First-principles data

Compound & Space group & Method & Result \\
\hline
Ga₂BaGeS₆ & P1 & r²SCAN+rVV10 & cell volume 230.6 Å³; number of formula units Z 1 \\
ZrVNbN₃ (zirconium vanadium niobium nitride) & P3m1 & MACE-MPA-0 (machine-learned potential) & cell volume (Z = 1) 64.09 Å³; volume per atom 10.68 Å³ \\